When antisite Se on the Ga sublattice in Ga2TeSe2 (space group I41md) is calculated with r2SCAN+rVV10 with HSE06 band edges (remark: further charges may be stable), the ZPL energy for electron capture by the 0 charge state is 1.57 eV, the lattice reorganization energy λ (e⁻ capture, initial q = 0) is 0.48 eV, the average phonon energy for electron capture in charge state 0 is 19 meV, the lower-bound Huang-Rhys factor for capture of an electron by the defect with charge 0 is 25.9, the classical electron capture barrier for charge state 0 is 0.61 eV and the peak photon energy emitted if electron capture by the 0 charge state is radiative is 1.09 eV.